## AgCuGa2Se4 (space group I-4)
r2SCAN meta-GGA results
dE_g/dT due to thermal expansion at 300 K: -0.07 meV/K
band gap shift due to zero-point lattice expansion: -17 meV
implicit (lattice dilation) shift of Eg at 300 K from its static-lattice value: -28 meV

## Ba2AlSbO6 (space group Fm-3m, cubic)
r2SCAN meta-GGA results
dE_g/dT due to thermal expansion at 300 K: -0.37 meV/K
band gap shift due to zero-point lattice expansion: -100 meV
implicit (lattice dilation) shift of Eg at 300 K from its static-lattice value: -166 meV